formula  space group  method  result
orthorhombic NbVN2  Pmm2  PET-OMat-S (machine-learned potential)  unit cell volume (Z = 1) 39.67 Å³
Co3Ni  P63/mmc  DFT-PBEsol  unit cell volume 82.65 Å³; number of formula units Z 2
monoclinic In5GaPAs5  Cm  SevenNet-0 (machine-learned potential)  unit cell volume (Z = 2) 671.2 Å³; volume per atom 27.97 Å³
rock-salt calcium selenide  Fm-3m  DFT-r2SCAN  unit cell volume (Z = 4) 210.0 Å³; volume per atom 26.25 Å³
In5NAs4  R3m  DFT-PBEsol  unit cell volume (hexagonal axes, Z = 3) 765.5 Å³
orthorhombic FeRhAu  Cmcm  DFT-r2SCAN  unit cell volume 177.1 Å³; number of atoms in the cell 12
rhombohedral CaZrSb2  R-3m  r²SCAN+rVV10  unit cell volume (hexagonal axes, 12 atoms) 334.9 Å³; volume per atom 27.91 Å³
monoclinic Hg3SeTe2  Cm  AM05  unit cell volume (Z = 2) 398.9 Å³
monoclinic V4C2AsP3  Pm  r²SCAN+D3(BJ)  unit cell volume 117.0 Å³; number of formula units Z 1
rhombohedral In5N4As  R3m  vdW-DF-cx  unit cell volume (hexagonal axes) 544.8 Å³; number of atoms in the cell 30
Li2C2H2N10·3H2O  P-1  r²SCAN+D4  unit cell volume (50 atoms) 455.0 Å³
tetragonal MnFePt6  P4/mmm  MACE-MPA-0 (machine-learned potential)  unit cell volume (8 atoms) 120.8 Å³; volume per atom 15.11 Å³
rhombohedral potassium lutetium sulfide  R-3m  DFT (LDA)  unit cell volume (hexagonal axes) 275.4 Å³; number of formula units Z 3
wolframite-type MgWO4  P2/c  PBE+D3  unit cell volume 132.6 Å³; number of formula units Z 2
α-gallium(II) telluride  -  r²SCAN+rVV10  unit cell volume 730.8 Å³; number of formula units Z 12; volume per atom 30.45 Å³
TaW3S2Se6  P-6m2  rev-vdW-DF2  unit cell volume 243.6 Å³; number of atoms in the cell 12
HgCo2O4  Fd-3m  r²SCAN+U  unit cell volume (56 atoms) 597.5 Å³
La4AsPSe2  C2  DFT-PBEsol  unit cell volume (Z = 4) 878.7 Å³
orthorhombic Mg2Au2Ga  Immm  BEEF-vdW  unit cell volume (10 atoms) 198.1 Å³; volume per atom 19.81 Å³
rhombohedral NbReS2Se2  R3m  optB88-vdW  unit cell volume (hexagonal axes, 18 atoms) 360.7 Å³
tetragonal In2Ga2BAs5  I-4m2  DFT-HSE06  unit cell volume 458.5 Å³; number of atoms in the cell 20
orthorhombic Al2PAs  Pmc2_1  TM  unit cell volume (8 atoms) 171.2 Å³
Sr2BiTaO6  Pmm2  rev-vdW-DF2  unit cell volume (10 atoms) 168.4 Å³
triclinic KTaSiS5  P-1  r²SCAN+rVV10  unit cell volume (Z = 2) 445.9 Å³
double perovskite Ba2ScNbO6  -  BEEF-vdW  unit cell volume (40 atoms) 574.1 Å³
hexagonal Rb2NaAs  P6_3/mmc  MACE-MPA-0 (machine-learned potential)  unit cell volume 298.4 Å³; number of formula units Z 2
Mn3Fe4Co8Zn  Pm-3m  DFT-r2SCAN  unit cell volume (Z = 1) 184.2 Å³
monoclinic SrSnTe2  Pm  DFT-r2SCAN  unit cell volume 145.6 Å³; number of atoms in the cell 4
tetragonal Sn7GeS2Se4Te2  I4mm  DFT-PBEsol  unit cell volume 858.3 Å³; number of formula units Z 2
W2RhPt5  Amm2  DFT-r2SCAN  unit cell volume 241.3 Å³; number of atoms in the cell 16
Zr5Pd2Au8Zn5  I4/mmm  DFT-PBE  unit cell volume 715.6 Å³; number of atoms in the cell 40
Mg3BeO4  Cm  DFT-PBE  unit cell volume 172.9 Å³; number of formula units Z 2; volume per atom 10.80 Å³